{"compound": "YScAlN3", "space_group": "P3m1", "method": "DFT (PBEsol)", "remark": "doubtful: the gap is so narrow that the bands may be inverted", "directional harmonic mean hole mass ⟨1/mh*⟩⁻¹ [m₀]": 0.425}